RuCo2Si6 (Immm) | r2SCAN meta-GGA | unit cell volume (18 atoms): 238.8 Å³
Nb2GaC (R3m) | GGA-PBEsol | unit cell volume (hexagonal axes): 169.6 Å³ | number of formula units Z: 3
MnCd3O4 (Pmmm) | r2SCAN meta-GGA | unit cell volume (Z = 1): 100.1 Å³
Cs3Ga13As10 (R-3) | r2SCAN meta-GGA | unit cell volume (hexagonal axes, Z = 6): 3833 Å³ | volume per atom: 24.57 Å³
CoRuSe4 (P21/c) | r2SCAN meta-GGA | unit cell volume (12 atoms): 209.8 Å³
TaMoSiC3 (Cm) | GGA-PBEsol | unit cell volume: 146.7 Å³ | number of formula units Z: 2
CoMn (Pnma) | HSE06 hybrid DFT | unit cell volume: 78.85 Å³ | number of atoms in the cell: 8
AcPdBr (P-3m1) | r2SCAN+rVV10 | unit cell volume (Z = 2): 189.1 Å³
BaVO2H (P4/mmm) | r2SCAN meta-GGA | unit cell volume: 62.56 Å³ | number of formula units Z: 1
CoNiAl3 (Imm2) | PET-OMat-S (machine-learned potential) | unit cell volume: 133.4 Å³ | number of atoms in the cell: 10
ZnIn2SnO6 (R3) | r2SCAN+rVV10 | unit cell volume (hexagonal axes): 357.9 Å³ | number of formula units Z: 3
Si4Sn3Ge (P-43m) | r2SCAN meta-GGA | unit cell volume: 205.2 Å³ | number of atoms in the cell: 8
LiRhZn2 (Fm-3m) | WC | unit cell volume (16 atoms): 211.7 Å³ | volume per atom: 13.23 Å³
GeSi3C4 (Pmm2) | GFN1-xTB (tight binding) | unit cell volume (8 atoms): 97.24 Å³
AgZn (P4/mmm) | PET-MAD-S 1.6 (machine-learned potential) | unit cell volume (2 atoms): 31.13 Å³
Zn4SbSe2Br (I-42m) | r2SCAN meta-GGA | unit cell volume (Z = 2): 405.8 Å³
CaMg2Bi2 (P-3m1) | GGA-PBE | unit cell volume: 153.0 Å³ | number of atoms in the cell: 5 | volume per atom: 30.61 Å³
BaSrScBiO6 (R3) | r2SCAN meta-GGA | unit cell volume (hexagonal axes): 431.8 Å³ | number of atoms in the cell: 30
BaPt2Zn3 (P6/mmm) | r2SCAN meta-GGA | unit cell volume (Z = 1): 117.4 Å³
fluorite CdF2 (Fm-3m) | GGA-PBEsol | unit cell volume (12 atoms): 155.4 Å³
Hf3Ru6In2Ga (Immm) | HSE06 hybrid DFT | unit cell volume: 384.9 Å³ | number of formula units Z: 2
BiS2 (C2/m) | PET-MAD-S 1.6+D3(BJ) (machine-learned potential) | unit cell volume (24 atoms): 575.5 Å³
Tl3TaSe4 (I-43m) | GGA-PBEsol | unit cell volume: 476.6 Å³ | number of atoms in the cell: 16
CaIrPtSi2 (P4/nmm) | r2SCAN+SOC | unit cell volume (10 atoms): 169.4 Å³